Computed values

monoclinic Ga₂Ru₂Y₂C (space group C2/m) by r2SCAN -> energy above the ground-state hull 0.0 meV/atom, cohesive energy 5.53 eV per atom, total density of states (TDOS) at EF 0.38 per eV per atom, band value of the electronic specific heat coefficient 6.30 mJ/(mol K²), mass per unit volume 7.11 g/cm3
cubic NiSc₂ (space group Fd3̄m) by r2SCAN -> energy above the ground-state hull 16 meV/atom, cohesive energy 4.56 eV per atom, total density of states (TDOS) at EF 0.83 per eV per atom, band value of the electronic specific heat coefficient 5.91 mJ/(mol K²), mass per unit volume 4.50 g/cm3 [expt.: Sommerfeld coefficient 14.4 mJ/(mol K²) (fcc)]
trigonal Ti₂ZrTe₆ (space group P3̄1m) by PBEsol+DMFT -> electronic specific-heat coefficient γ 9.630 mJ/(mol K²)
Ca3Pt2P4 (space group C2/m) by r2SCAN -> energy above the ground-state hull 41 meV/atom, cohesive energy 4.63 eV per atom, total density of states (TDOS) at EF 0.34 per eV per atom, band value of the electronic specific heat coefficient 7.20 mJ/(mol K²), mass per unit volume 6.03 g/cm3, E_form (SOC) -1.153 eV per atom
cubic SnAlNi (space group F4̄3m) by r2SCAN -> energy above the ground-state hull 103 meV/atom, cohesive energy 4.18 eV per atom, total density of states (TDOS) at EF 0.32 per eV per atom, band value of the electronic specific heat coefficient 2.28 mJ/(mol K²), mass per unit volume 6.63 g/cm3, E_form (SOC) -0.347 eV per atom
Mg14CoSb (space group P-6m2) by r2SCAN -> energy above the ground-state hull 114 meV/atom, cohesive energy 1.92 eV per atom, total density of states (TDOS) at EF 0.40 per eV per atom, band value of the electronic specific heat coefficient 15.0 mJ/(mol K²), mass per unit volume 2.52 g/cm3, E_form (SOC) 0.033 eV per atom
NiCu2Si (space group Fmmm) by PBEsol+DMFT -> electronic specific-heat coefficient γ 3.144 mJ/(mol K²)
tetragonal Zn₂IrRh₃ (space group P4/mmm) by r2SCAN -> energy above the ground-state hull 62 meV/atom, cohesive energy 4.64 eV per atom, total density of states (TDOS) at EF 0.82 per eV per atom, band value of the electronic specific heat coefficient 11.64 mJ/(mol K²), mass per unit volume 12.88 g/cm3, E_form (SOC) -0.244 eV per atom
rhombohedral VTi₃CN₃ (space group R3m) by PBEsol+DMFT -> electronic specific-heat coefficient γ 9.696 mJ/(mol K²)
MoGeO2 (space group P3m1), on the lattice of MoSnO2 by PBEsol+DMFT -> electronic specific-heat coefficient γ 5.472 mJ/(mol K²)
orthorhombic IrTiSi (space group Pnma) by r2SCAN -> minimum optical phonon frequency ω_min at the Γ point (imaginary modes negative) 87.03 1/cm, isotropically averaged linear thermal expansion coefficient (TEC) at room temperature 7.120 ppm/°C, mode-averaged Grüneisen parameter at room temperature 1.869, isobaric heat capacity Cp at room temperature 68.19 J/(mol K), absolute entropy at 298.15 K 81.42 J/(mol K)
hexagonal TiSc₂B₆ (space group P6/mmm) by PET-OMAD-S (machine-learned potential) -> minimum optical phonon frequency ω_min at the Γ point (imaginary modes negative) 295.3 1/cm, isotropically averaged linear thermal expansion coefficient (TEC) at room temperature 5.478 ppm/°C, mode-averaged Grüneisen parameter at room temperature 1.162, isobaric heat capacity Cp at room temperature 142.29 J/(mol K), absolute entropy at 298.15 K 95.22 J/(mol K)
tetragonal Ga₂TeSe₄ (space group I4/m) by r²SCAN+rVV10 -> vibrational entropy at 50 K 37.8 J/(mol K), vibrational entropy at 100 K 102.2 J/(mol K), vibrational entropy at 200 K 200.2 J/(mol K), vibrational entropy at 298 K 264.6 J/(mol K), vibrational entropy at 600 K 383.6 J/(mol K), vibrational entropy at 1000 K 471.8 J/(mol K)
rhombohedral ZnAg₃Mg₄ (space group R3̄m) by r2SCAN -> energy above the ground-state hull 16 meV/atom, cohesive energy 2.29 eV per atom, total density of states (TDOS) at EF 0.26 per eV per atom, band value of the electronic specific heat coefficient 4.96 mJ/(mol K²), mass per unit volume 5.65 g/cm3
tetragonal Ga₄Au₃AgY₂ (space group P4̄m2) by r2SCAN -> energy above the ground-state hull 19 meV/atom, cohesive energy 3.89 eV per atom, total density of states (TDOS) at EF 0.43 per eV per atom, band value of the electronic specific heat coefficient 10.2 mJ/(mol K²), mass per unit volume 9.82 g/cm3, E_form (SOC) -0.636 eV per atom
tetragonal CuRh₃Zr₈ (space group P4/mmm) by r2SCAN -> energy above the ground-state hull 13 meV/atom, cohesive energy 5.95 eV per atom, total density of states (TDOS) at EF 0.67 per eV per atom, band value of the electronic specific heat coefficient 19.0 mJ/(mol K²), mass per unit volume 7.88 g/cm3